Simulation summary

When CaAl2S4 (space group Pnma) is calculated with r2SCAN, the centroid of the Ca-projected phonon DOS is 182 cm⁻¹, the centroid of the Al-projected phonon DOS is 297 cm⁻¹ and the centroid of the S-projected phonon DOS is 252 cm⁻¹.
We ran r2SCAN on La3AlCrS7 (space group P21, no. 4) and found that its centroid of the La-projected phonon DOS is 104 cm⁻¹, its centroid of the Al-projected phonon DOS is 338 cm⁻¹, its centroid of the Cr-projected phonon DOS is 169 cm⁻¹ and its centroid of the S-projected phonon DOS is 226 cm⁻¹.
We ran r2SCAN on CaGeSeO6 (space group P312, no. 149) and found that its centroid of the Ca-projected phonon DOS is 208 cm⁻¹, its centroid of the Ge-projected phonon DOS is 289 cm⁻¹, its centroid of the Se-projected phonon DOS is 336 cm⁻¹ and its centroid of the O-projected phonon DOS is 502 cm⁻¹.
We ran r2SCAN on K3GeO3(NH2) (space group P-1, no. 2) and found that its centroid of the K-projected phonon DOS is 133 cm⁻¹, its centroid of the Ge-projected phonon DOS is 278 cm⁻¹, its centroid of the O-projected phonon DOS is 381 cm⁻¹, its centroid of the N-projected phonon DOS is 506 cm⁻¹ and its centroid of the H-projected phonon DOS is 1695 cm⁻¹.
We ran r2SCAN+rVV10 on CuIn3Sb2Te2 (space group P-4m2) and found that its centroid of the Cu-projected phonon DOS is 114 cm⁻¹, its centroid of the In-projected phonon DOS is 115 cm⁻¹, its centroid of the Sb-projected phonon DOS is 125 cm⁻¹ and its centroid of the Te-projected phonon DOS is 111 cm⁻¹.
When ZnIn4P4S (space group R3m) is calculated with r2SCAN+rVV10, the centroid of the Zn-projected phonon DOS is 122 cm⁻¹, the centroid of the In-projected phonon DOS is 124 cm⁻¹, the centroid of the P-projected phonon DOS is 301 cm⁻¹ and the centroid of the S-projected phonon DOS is 227 cm⁻¹.
When lanthanum cobalt manganite (La2CoMnO6) (space group P21/c, no. 14) is calculated with r2SCAN+U, the centroid of the La-projected phonon DOS is 128 cm⁻¹, the centroid of the Co-projected phonon DOS is 234 cm⁻¹, the centroid of the Mn-projected phonon DOS is 345 cm⁻¹ and the centroid of the O-projected phonon DOS is 391 cm⁻¹.
When Zn4MnOS4 (space group Cm, no. 8) is calculated with r2SCAN, the centroid of the Zn-projected phonon DOS is 152 cm⁻¹, the centroid of the Mn-projected phonon DOS is 172 cm⁻¹, the centroid of the O-projected phonon DOS is 387 cm⁻¹ and the centroid of the S-projected phonon DOS is 273 cm⁻¹.